Within HSE06, Th2NpN5 in No. 15 is found to have a theoretical least direct gap of 1.91 eV, a theoretical band gap with spin-orbit coupling of 1.55 eV and a theoretical least direct gap with spin-orbit coupling of 1.55 eV.

zircon-type YAsO4 in I41/amd was studied in r²SCAN, quasi-harmonic to first order, where its mean linear thermal expansion at 300 K by r2SCAN equals 3.8 10⁻⁶/K, its mean linear thermal expansion from 300 to 1000 K by r2SCAN equals 4.9 10⁻⁶/K, its mean Grüneisen parameter at 300 K by r2SCAN equals 0.65 and its thermal pressure coefficient at 300 K by r2SCAN equals 1.51 MPa/K.

Within r²SCAN+U shifted to the HSE06 gap, Li5V(PO4)2F2 in No. 14 is found to have a refractive index at long wavelengths of 1.62, an electronic permittivity of 2.61, a refractive index at 589 nm of 1.63, a birefringence at long wavelengths of 0.022, a birefringence at 589 nm of 0.025 and a Abbe number of 59.

LaHfNbO6 in No. 163 (biaxially strained by +1% in the (0001) plane, cell otherwise fixed) was studied in r²SCAN+D3(BJ)-ATM, where its energy relative to the unstrained cell equals 3.690 meV/atom and its mean in-plane stress, positive in tension equals 4.073 GPa.

Within r²SCAN, RuIrGaAl in No. 47 is found to have a nearest neighbours (Ir–Al) of 2.59 Å and a nearest neighbours (Ru–Ga) of 2.59 Å.

Within r²SCAN+SOC, InPd2SnBi in No. 12 is found to have a density of states within about 0.2 eV of the Fermi level of 0.410 states/eV per atom.

Within HSEsol, the (11-20) surface plane of hexagonal perovskite cesium vanadium trichloride (14.4 Å slab) (remark: not the ground state) is found to have a surface electron affinity of 1.97 eV.

Within r²SCAN, Sc5Mg2Rh2Ag in No. 127 is found to have a field gradient Vzz (Mg) of -0.49 ×10²¹ V/m², a field gradient's asymmetry (Mg) of 0.01, a quadrupole coupling size (Mg) of 2.34 MHz, a highest NQR line (Mg) of 0.702 MHz, a field gradient Vzz (Rh) of 8.43 ×10²¹ V/m² and a field gradient's asymmetry (Rh) of 0.82.

Within r²SCAN+rVV10 shifted to the HSE06 gap, Tl2UGeSe4 in P2/m is found to have a refractive index at long wavelengths of 3.08, an electronic permittivity of 9.50, a refractive index at 589 nm of 3.57, a birefringence at long wavelengths of 0.072, a birefringence at 589 nm of 0.346 and an onset of direct absorption at 1 per μm of 2.05 eV.

Within r²SCAN0, pyrope (Mg3Al2Si3O12) is found to have a bulk modulus of 184 GPa. Experiment gives it a bulk modulus of 175 GPa (garnet, adiabatic).

Within r²SCAN, NbRhZn in No. 44 is found to have a resistivity times mean free path along worst axis of 20.7 ×10⁻¹⁶ Ω m².

LaYAu2 in P4/mmm was studied in r²SCAN, where its resistivity times mean free path along worst axis equals 22.0 ×10⁻¹⁶ Ω m².

Within r²SCAN, VGaAl2 in No. 139 is found to have a unscreened plasma energy of free electrons of 1.59 eV, a least unscreened plasma energy over polarisations of 1.29 eV, a lowest plasmon of 17.39 eV, a sunlight absorbed by an opaque piece of 47 %, a daylight through a 10 nm film of 13 % and a width of hyperbolic range of 0.00 eV.

Mg5In2Ga2 in Cmce was studied in r²SCAN, where its states at the Fermi level per eV per atom of its element (In 5s) equals 0.097, its states at the Fermi level per eV per atom of its element (In 5p) equals 0.64, its states at the Fermi level per eV per atom of its element (Ga 4s) equals 0.086 and its states at the Fermi level per eV per atom of its element (Ga 4p) equals 0.71.

MgZn6S7 in R3m was studied in GGA-PBEsol (remark: doubtful), where its lattice thermal conductivity along the c axis at 300 K equals 16.28 W/(m K).

The (010) surface of Hg3STe2 in Cmc21 (11.5 Å film) was studied in TASK, where its surface ionization energy equals 5.25 eV.